compound  symmetry  case  method  remark  lattice thermal conductivity κL along c at 300 K [W/m·K]
alpha-platinum dioxide  P6_3mc  +1% biaxial strain parallel to (0001)  rev-vdW-DF2  doubtful  3.590